Computed values

MACE-MPA-0 (machine-learned potential) predicts that Ga6 Li1 Ni1 (P4/mmm) has an enthalpy of formation of -0.2 eV per atom. r²SCAN predicts that the Hf2 N2 O1 (112) surface (I4/mmm) (Hf-terminated, with ON₂ beneath) has a surface energy γ of 1.9 J m-2. r²SCAN gives Al6 Ru5 (Immm) a ρ × λ (worst axis) of 17.0 ×10⁻¹⁶ Ω m². r²SCAN gives C2 Co1 Mn1 Y1 (I4̄m2) a bare plasma frequency ω_pl of 2.71 eV, a v_F,rms of 2.67 ×10⁵ m/s, a ρλ of 19.2 ×10⁻¹⁶ Ω m², a lowest Drude plasma frequency of 2.45 eV, a highest plasma frequency ω_p in any direction of 2.84 eV and a ρλ along the most favorable axis of 18.5 ×10⁻¹⁶ Ω m². HSE predicts that Dy2 Er1 K3 O6 (C2/m) (remark: 4f levels left out) has a calculated bandgap energy of 5.6 eV. r2SCAN+rVV10 predicts that K2 Sb2 Se6 Ti1 (C2/m) has an energy above the convex hull of 15 meV per atom, an energy of cohesion of 3.53 eV per atom, a ρ of 4.42 g/cm3 and a formation energy E_f calculated with spin–orbit coupling (SOC) of -0.927 eV per atom. Experimentally, C2 Ca1 (tetragonal, I4/mmm) has a density of 2.22 g/cm³ (298 K). r²SCAN predicts that C2 Ca1 (C2/m) has an energy above the convex hull of 94 meV per atom, an energy of cohesion of 5.91 eV per atom and a ρ of 2.23 g/cm3. r²SCAN gives the Cd2 S1 Te1 (100) surface (Pmn2₁) (6.5 Å thin film) a calculated minimum direct energy gap of 2.035 eV. r²SCAN gives Zr on Si's site next to interstitial Na in alpha-quartz SiO2 (P3221) (remark: the host may rearrange around Zr_Si–Na_i(-1)) a metastable (1-/0) defect level above the top of the valence band of 5.32 eV. r2SCAN+rVV10 predicts that F2 Nb1 Rb5 S4 (Amm2) has an electron density-of-states effective mass of 2.8 m₀, a conduction-band effective DOS at 300 K of 1.2e+20 cm⁻³, a gap to the next-higher conduction band of 0.00 eV, a valence-band hole effective mass of 6.8 m₀, a density-of-states mass m_d* for holes of 8.4 m₀ and a N_v at 300 K of 6.1e+20 cm⁻³. r2SCAN+U gives CrHfTiO6 (P42nm) a magnetic Curie temperature of 26 K, a T_MFA of 34 K, a Curie-Weiss temperature θ_CW of 34 K, a spin wave (SW) bandwidth W_SW of 17 meV, a magnon stiffness of 36 meV Å² and an exchange stiffness A of 0.30 pJ/m. r2SCAN + spin-orbit coupling predicts that holes in Ag2AlBSe4 (I-4) has a (S²σ/τ)_max at T = 300 K of 26 ×10¹⁰ W/(m K² s), a (S²σ/τ)_max at T = 600 K of 51 ×10¹⁰ W/(m K² s) and a (S²σ/τ)_max at T = 900 K of 61 ×10¹⁰ W/(m K² s).